With r²SCAN, we obtain for the (111) surface of Sr2PdAl2 (C2/c) a surface formation energy of 0.80 J m-2.
With r2SCAN+rVV10, we obtain for the (310) surface of Cd7In6Si4As16 (I-43m) (remark: perhaps lowered by a distortion) a surface formation energy of 0.70 J m-2.